First-principles data

Within DFT (r2SCAN), LaCu2InGe (space group P4/nmm) is found to have a states at the Fermi level per eV per atom of its element (Ge 4p) of 0.36.

Within DFT (r2SCAN), Nb4Ru5Zn (space group P4/mmm) is found to have a states at the Fermi level per eV per atom of its element (Nb 4d) of 1.03, a states at the Fermi level per eV per atom of its element (Ru 4d) of 0.70 and a states at the Fermi level per eV per atom of its element (Zn 3d) of 0.008.

Within DFT (r2SCAN), Rh1 Zn4 Zr5 (space group P4/mmm, no. 123) is found to have a states at the Fermi level per eV per atom of its element (Zr 4d) of 0.59, a states at the Fermi level per eV per atom of its element (Rh 4d) of 0.49 and a states at the Fermi level per eV per atom of its element (Zn 3d) of 0.008.

Within DFT (r2SCAN), Co1 Cu1 Se6 (space group P-1, no. 2) is found to have a states at the Fermi level per eV per atom of its element (Cu 3d) of 0.090, a states at the Fermi level per eV per atom of its element (Co 3d) of 0.12 and a states at the Fermi level per eV per atom of its element (Se 4p) of 0.12.

Within DFT (r2SCAN), Cr2N (space group I41/amd) is found to have a states at the Fermi level per eV per atom of its element (Cr 3d) of 0.78 and a states at the Fermi level per eV per atom of its element (N 2p) of 0.12.

Within DFT (r2SCAN), Cu1 La1 Rh1 (space group P-6m2, no. 187) is found to have a states at the Fermi level per eV per atom of its element (La 5d) of 0.47, a states at the Fermi level per eV per atom of its element (La 4f) of 0.055, a states at the Fermi level per eV per atom of its element (Rh 4d) of 0.56 and a states at the Fermi level per eV per atom of its element (Cu 3d) of 0.23.

Within DFT (r2SCAN), Sc2AlN (space group C2/c) is found to have a states at the Fermi level per eV per atom of its element (Sc 3d) of 0.53, a states at the Fermi level per eV per atom of its element (Al 3p) of 0.15 and a states at the Fermi level per eV per atom of its element (N 2p) of 0.018.

Mg1 Pt1 Zn1 (space group Amm2, no. 38) was studied in DFT (r2SCAN), where its states at the Fermi level per eV per atom of its element (Pt 5d) equals 0.14 and its states at the Fermi level per eV per atom of its element (Zn 3d) equals 0.006.

Ir5 Pt1 (space group Cmmm, no. 65) was studied in DFT (r2SCAN), where its states at the Fermi level per eV per atom of its element (Ir 5d) equals 1.05 and its states at the Fermi level per eV per atom of its element (Pt 5d) equals 0.64.

Within DFT (r2SCAN), ScAu8Al2 (space group C2/m) is found to have a states at the Fermi level per eV per atom of its element (Sc 3d) of 0.56, a states at the Fermi level per eV per atom of its element (Au 5d) of 0.065 and a states at the Fermi level per eV per atom of its element (Al 3p) of 0.27.